[r2SCAN+SOC] Mg4Au2Zn (space group R-3m), In substituting for Zn, 1 in 7 (remark: doubtful: it includes the strain energy of another functional's geometry): substitution energy = 0.16 eV